First-principles data

Zr2Te2Se in P-3m1
functional: r2SCAN+rVV10
zz component of the Se electric-field-gradient tensor in its principal axis system: -2.45 ×10²¹ V/m²
ηQ(Se): 0.00

TaWRh6 in P4/mmm
functional: r²SCAN
zz component of the Ta electric-field-gradient tensor in its principal axis system: -1.02 ×10²¹ V/m²
ηQ(Ta): 0.00
Ta quadrupolar coupling constant CQ (absolute value): 78.5 MHz
max. NQR freq. (Ta): 16.8 MHz
zz component of the W electric-field-gradient tensor in its principal axis system: 1.55 ×10²¹ V/m²
ηQ(W): 0.00

AuS2Se3Sn6 in C2/m, No. 12
functional: r2SCAN+rVV10
zz component of the S electric-field-gradient tensor in its principal axis system: -0.20 ×10²¹ V/m²
ηQ(S): 0.40
S quadrupolar coupling constant CQ (absolute value): 0.332 MHz
max. NQR freq. (S): 0.171 MHz

V6RhSi in Pm-3
functional: r²SCAN
zz component of the V electric-field-gradient tensor in its principal axis system: -2.46 ×10²¹ V/m²
ηQ(V): 0.08
V quadrupolar coupling constant CQ (absolute value): 3.09 MHz
max. NQR freq. (V): 0.662 MHz
zz component of the Rh electric-field-gradient tensor in its principal axis system: 0.00 ×10²¹ V/m²
zz component of the Si electric-field-gradient tensor in its principal axis system: 0.00 ×10²¹ V/m²

HfTa2Mo in Immm
functional: r²SCAN
zz component of the Hf electric-field-gradient tensor in its principal axis system: 10.8 ×10²¹ V/m²
ηQ(Hf): 0.82
Hf quadrupolar coupling constant CQ (absolute value): 883 MHz
max. NQR freq. (Hf): 176 MHz
zz component of the Ta electric-field-gradient tensor in its principal axis system: 4.12 ×10²¹ V/m²
ηQ(Ta): 0.77

Au3C3Ti2V4 in C2/c, No. 15
functional: r²SCAN
zz component of the Ti electric-field-gradient tensor in its principal axis system: 1.98 ×10²¹ V/m²
ηQ(Ti): 0.25
Ti quadrupolar coupling constant CQ (absolute value): 11.8 MHz
max. NQR freq. (Ti): 2.52 MHz

Cl9Mg2Rb3Sn in P-3m1, No. 164
functional: r2SCAN+rVV10
zz component of the Mg electric-field-gradient tensor in its principal axis system: 0.063 ×10²¹ V/m²
ηQ(Mg): 0.00
Mg quadrupolar coupling constant CQ (absolute value): 0.302 MHz
max. NQR freq. (Mg): 0.091 MHz
zz component of the Sn electric-field-gradient tensor in its principal axis system: -0.90 ×10²¹ V/m²
ηQ(Sn): 0.00

As2HKO6 in P21/c, No. 14
functional: r²SCAN
zz component of the K electric-field-gradient tensor in its principal axis system: 1.33 ×10²¹ V/m²
ηQ(K): 0.80
K quadrupolar coupling constant CQ (absolute value): 1.93 MHz
max. NQR freq. (K): 1.06 MHz
zz component of the H electric-field-gradient tensor in its principal axis system: 3.04 ×10²¹ V/m²
ηQ(H): 0.12

Zn3BeO4 in Pmn21
functional: r²SCAN
zz component of the Be electric-field-gradient tensor in its principal axis system: -0.043 ×10²¹ V/m²
ηQ(Be): 0.41
Be quadrupolar coupling constant CQ (absolute value): 0.055 MHz
max. NQR freq. (Be): 0.028 MHz

MoO(PO4) in Pnma
functional: r2SCAN+U
zz component of the Mo electric-field-gradient tensor in its principal axis system: 15.8 ×10²¹ V/m²
ηQ(Mo): 0.21
Mo quadrupolar coupling constant CQ (absolute value): 8.43 MHz
max. NQR freq. (Mo): 2.51 MHz
zz component of the P electric-field-gradient tensor in its principal axis system: 1.39 ×10²¹ V/m²
ηQ(P): 0.92

EuSiZn in P63/mmc, No. 194
functional: r²SCAN
zz component of the Eu electric-field-gradient tensor in its principal axis system: -1.07 ×10²¹ V/m²
ηQ(Eu): 0.00
Eu quadrupolar coupling constant CQ (absolute value): 23.3 MHz
max. NQR freq. (Eu): 7.00 MHz
zz component of the Zn electric-field-gradient tensor in its principal axis system: 8.90 ×10²¹ V/m²
ηQ(Zn): 0.00

Al2CNV4 in P-3m1, No. 164
functional: r²SCAN
zz component of the N electric-field-gradient tensor in its principal axis system: 0.03 ×10²¹ V/m²

Ga6In2Zn in P2/m, No. 10
functional: r²SCAN
zz component of the Zn electric-field-gradient tensor in its principal axis system: 2.80 ×10²¹ V/m²
ηQ(Zn): 0.71
Zn quadrupolar coupling constant CQ (absolute value): 8.25 MHz
max. NQR freq. (Zn): 2.29 MHz
zz component of the In electric-field-gradient tensor in its principal axis system: -6.37 ×10²¹ V/m²
ηQ(In): 0.89

La3Mn2Sn7 in Cmmm
functional: r²SCAN
zz component of the Mn electric-field-gradient tensor in its principal axis system: 0.68 ×10²¹ V/m²
ηQ(Mn): 0.14
Mn quadrupolar coupling constant CQ (absolute value): 5.44 MHz
max. NQR freq. (Mn): 1.63 MHz

ferroelectric AsH2O4Rb
functional: r²SCAN
zz component of the Rb electric-field-gradient tensor in its principal axis system: 1.83 ×10²¹ V/m²
ηQ(Rb): 0.84
Rb quadrupolar coupling constant CQ (absolute value): 5.92 MHz
max. NQR freq. (Rb): 3.29 MHz
zz component of the H electric-field-gradient tensor in its principal axis system: 1.95 ×10²¹ V/m²
ηQ(H): 0.14

MnRb2Se3 in Cmcm, No. 63
functional: r2SCAN+rVV10
zz component of the Rb electric-field-gradient tensor in its principal axis system: 3.86 ×10²¹ V/m²
ηQ(Rb): 0.45
Rb quadrupolar coupling constant CQ (absolute value): 12.5 MHz
max. NQR freq. (Rb): 6.44 MHz
zz component of the Mn electric-field-gradient tensor in its principal axis system: -1.60 ×10²¹ V/m²
ηQ(Mn): 0.17